Calculated properties

At the Eliashberg theory (on r²SCAN's linear response, with PBEsol's spin-orbit correction) level, KPtSi2P (space group No. 107) (spin-orbit: if heavy) shows an isotropic Eliashberg Tc (r2SCAN, SOC-corrected where applicable) of 8.0 K, a r2SCAN superconducting critical temperature from the anisotropic Eliashberg equations with any spin–orbit coupling (SOC) correction applied of 8.8 K, a λep (r2SCAN, with any SOC correction) of 0.83, a logarithmic average phonon frequency ω_log in r2SCAN, including any spin-orbit correction of 17.9 meV, a r2SCAN electronic specific heat coefficient γ, including any spin-orbit correction of 7.01 mJ/(mol K²) and a clean-limit London penetration depth (r2SCAN, with any spin-orbit correction) of 70 nm.